DFT-r2SCAN predicts that Ag2Zn3Al3 (C2/m) has an optical reflectivity R at 450 nm of 80 %, an optical reflectivity R at 550 nm of 75 %, an optical reflectivity R at 633 nm of 75 % and an optical reflectivity R at 650 nm of 75 %.
DFT-r2SCAN predicts that Pd₃Ge (Pm3̄m) has an optical reflectivity R at 450 nm of 65 %, an optical reflectivity R at 550 nm of 68 %, an optical reflectivity R at 633 nm of 68 % and an optical reflectivity R at 650 nm of 67 %.
DFT-r2SCAN predicts that SrMgAg4Sn2 (R-3m) has an optical reflectivity R at 450 nm of 56 %, an optical reflectivity R at 550 nm of 58 %, an optical reflectivity R at 633 nm of 56 % and an optical reflectivity R at 650 nm of 56 %.
r²SCAN+U gives Zn₃Cr₄PaO₁₂ (Im3̄) an optical reflectivity R at 450 nm of 19 %, an optical reflectivity R at 550 nm of 18 %, an optical reflectivity R at 633 nm of 21 % and an optical reflectivity R at 650 nm of 21 %.
DFT-r2SCAN predicts that Mg₁₄ZnAl (Amm2) has an optical reflectivity R at 450 nm of 91 %, an optical reflectivity R at 550 nm of 90 %, an optical reflectivity R at 633 nm of 90 % and an optical reflectivity R at 650 nm of 90 %.
DFT-r2SCAN gives La2GeSi (Amm2) an optical reflectivity R at 450 nm of 42 %, an optical reflectivity R at 550 nm of 44 %, an optical reflectivity R at 633 nm of 45 % and an optical reflectivity R at 650 nm of 45 %.
DFT-r2SCAN predicts that Sr₂ZnSbO₆ (R3̄) has an optical reflectivity R at 450 nm of 5 %, an optical reflectivity R at 550 nm of 3 %, an optical reflectivity R at 633 nm of 10 % and an optical reflectivity R at 650 nm of 10 %.
DFT-r2SCAN gives ScCu4Sn (F-43m) an optical reflectivity R at 450 nm of 62 %, an optical reflectivity R at 550 nm of 69 %, an optical reflectivity R at 633 nm of 74 % and an optical reflectivity R at 650 nm of 75 %.
DFT-r2SCAN gives WBe₂₂ (Fd3̄m) an optical reflectivity R at 450 nm of 49 %, an optical reflectivity R at 550 nm of 59 %, an optical reflectivity R at 633 nm of 59 % and an optical reflectivity R at 650 nm of 57 %.
DFT-r2SCAN predicts that ScRh₂P₂ (I4/mmm) has an optical reflectivity R at 450 nm of 45 %, an optical reflectivity R at 550 nm of 51 %, an optical reflectivity R at 633 nm of 53 % and an optical reflectivity R at 650 nm of 54 %.
DFT-r2SCAN gives Ca2Al5 (C2/m) an optical reflectivity R at 450 nm of 65 %, an optical reflectivity R at 550 nm of 63 %, an optical reflectivity R at 633 nm of 63 % and an optical reflectivity R at 650 nm of 63 %.
DFT-r2SCAN predicts that GaZr4N2S (P-6m2) has an optical reflectivity R at 450 nm of 53 %, an optical reflectivity R at 550 nm of 54 %, an optical reflectivity R at 633 nm of 54 % and an optical reflectivity R at 650 nm of 54 %.
DFT-r2SCAN gives Hf₃Si (I4/mmm) an optical reflectivity R at 450 nm of 50 %, an optical reflectivity R at 550 nm of 50 %, an optical reflectivity R at 633 nm of 54 % and an optical reflectivity R at 650 nm of 55 %.
DFT-r2SCAN gives Rb₃Na₄Au₄ (Immm) an optical reflectivity R at 450 nm of 24 %, an optical reflectivity R at 550 nm of 32 %, an optical reflectivity R at 633 nm of 34 % and an optical reflectivity R at 650 nm of 36 %.
DFT-r2SCAN gives Er₂Mg₂Ru (I4/mmm) an optical reflectivity R at 450 nm of 58 %, an optical reflectivity R at 550 nm of 56 %, an optical reflectivity R at 633 nm of 60 % and an optical reflectivity R at 650 nm of 61 %.
r²SCAN+rVV10 gives AuTe₂S (P1̄) an optical reflectivity R at 450 nm of 53 %, an optical reflectivity R at 550 nm of 54 %, an optical reflectivity R at 633 nm of 51 % and an optical reflectivity R at 650 nm of 50 %.